DFT results

MgZn3S2TeSe (Pm)
functional: PET-OMat-S (machine-learned potential)
cell volume: 191.8 Å³
number of atoms in the cell: 8
volume per atom: 23.98 Å³

tetragonal YTiRh$_2$ (#123)
functional: r2SCAN
cell volume V (Z = 1): 68.97 Å³